r²SCAN gives the potassium gold telluride K2Au3Te3 in P6_3/mcm a cell volume per atom of 35.2 Å^3/atom.
r²SCAN gives Zr5CSb3 in Pnma a cell volume per atom of 21.9 Å^3/atom.
r²SCAN gives RbLi4NbO5 in P-1 a cell volume per atom of 11.1 Å^3/atom.
r²SCAN+SOC gives VZrInAl intermetallic in P4mm a cell volume per atom of 18.0 Å^3/atom.